Simulation summary

| crystal | symmetry | theory | result | experimental value |
|---|---|---|---|---|
| intermetallic CsPdPb2 | Cmcm, No. 63 | r2SCAN meta-GGA | energy above hull 2 meV/atom; cohesive energy 2.95 eV/atom; states at Fermi level 0.39 per eV per atom; unenhanced Sommerfeld coefficient 3.72 mJ/(mol K²); density 8.17 g/cm³; formation energy with spin-orbit coupling -0.355 eV/atom | - |
| Zr15N16 (zirconium nitride) | P-1, No. 2 | r2SCAN meta-GGA | energy above hull 10 meV/atom; cohesive energy 7.14 eV/atom; states at Fermi level 0.29 per eV per atom; unenhanced Sommerfeld coefficient 21.4 mJ/(mol K²); density 6.91 g/cm³ | - |
| CaLa3Co8P8 (calcium lanthanum cobalt phosphide) | P4/mmm, No. 123 | r2SCAN meta-GGA | energy above hull 0.0 meV/atom; cohesive energy 4.91 eV/atom; states at Fermi level 0.53 per eV per atom; unenhanced Sommerfeld coefficient 24.8 mJ/(mol K²); density 6.31 g/cm³ | - |
| CaMnP2 | P4/nmm | r2SCAN meta-GGA | energy above hull 105 meV/atom; cohesive energy 3.89 eV/atom; states at Fermi level 0.12 per eV per atom; unenhanced Sommerfeld coefficient 1.16 mJ/(mol K²); density 3.46 g/cm³ | - |
| Co6ZnAl5 | Cmmm | r2SCAN meta-GGA | energy above hull 28 meV/atom; cohesive energy 4.41 eV/atom; states at Fermi level 0.20 per eV per atom; unenhanced Sommerfeld coefficient 5.5 mJ/(mol K²); density 6.80 g/cm³ | - |
| hexagonal Y2Ni17 | - | r2SCAN meta-GGA | energy above hull 12 meV/atom; cohesive energy 4.77 eV/atom; states at Fermi level 0.98 per eV per atom; unenhanced Sommerfeld coefficient 44.1 mJ/(mol K²); density 8.39 g/cm³ | density = 8.126 g/cm³ (from lattice constants) |
| intermetallic MgNbRu2 | P4/mmm, No. 123 | r2SCAN meta-GGA | energy above hull 0.0 meV/atom; cohesive energy 5.50 eV/atom; states at Fermi level 0.44 per eV per atom; unenhanced Sommerfeld coefficient 4.16 mJ/(mol K²); density 8.63 g/cm³ | - |
| SrYBi | I4/mmm | r2SCAN+rVV10 | energy above hull 24 meV/atom; cohesive energy 3.82 eV/atom; states at Fermi level 0.54 per eV per atom; unenhanced Sommerfeld coefficient 3.78 mJ/(mol K²); density 6.17 g/cm³; formation energy with spin-orbit coupling -0.852 eV/atom | - |